Computed values

With r2SCAN+rVV10, we obtain for CsRbSnCl4 in I4mm a convex hull distance ΔE_hull of 55 meV/atom, a cohesive energy per atom of 3.31 eV atom⁻¹, a calculated density of 3.16 g/cc and a formation energy with SOC of -1.828 eV atom⁻¹.
With r2SCAN+U+rVV10, we obtain for K2MnBr4Cl2 in C2/m a convex hull distance ΔE_hull of 60 meV/atom and a calculated density of 3.50 g/cc.
Calculations on KNpH2Br8 in P-1 with r2SCAN+rVV10 yield a convex hull distance ΔE_hull of 41 meV/atom, a cohesive energy per atom of 2.94 eV atom⁻¹, a calculated density of 4.03 g/cc and a formation energy with SOC of -1.082 eV atom⁻¹.
With r2SCAN, we obtain for AcPuZrO6 in P-31c a convex hull distance ΔE_hull of 74 meV/atom, a cohesive energy per atom of 6.73 eV atom⁻¹, a calculated density of 7.53 g/cc and a formation energy with SOC of -3.492 eV atom⁻¹.
With r2SCAN, we obtain for HgHF3 in P21/c a convex hull distance ΔE_hull of 23 meV/atom, a cohesive energy per atom of 2.69 eV atom⁻¹, a calculated density of 6.94 g/cc and a formation energy with SOC of -1.592 eV atom⁻¹.
With r2SCAN+rVV10, we obtain for Tl2PbI4 in C2/m a convex hull distance ΔE_hull of 22 meV/atom, a cohesive energy per atom of 2.66 eV atom⁻¹, a calculated density of 6.52 g/cc and a formation energy with SOC of -0.626 eV atom⁻¹.
With r2SCAN, we obtain for PuMg2H7 in P41212 a convex hull distance ΔE_hull of 13 meV/atom, a cohesive energy per atom of 2.68 eV atom⁻¹, a calculated density of 5.67 g/cc and a formation energy with SOC of -0.369 eV atom⁻¹.
Calculations on C16H36Ag2N4O5 in C2 with r2SCAN+rVV10 yield a convex hull distance ΔE_hull of 95 meV/atom, a cohesive energy per atom of 4.25 eV atom⁻¹ and a calculated density of 1.80 g/cc.
Calculations on SrTb2O4 in Pnma with r2SCAN (remark: 4f levels left out) yield a convex hull distance ΔE_hull of 0.0 meV/atom and a calculated density of 7.53 g/cc.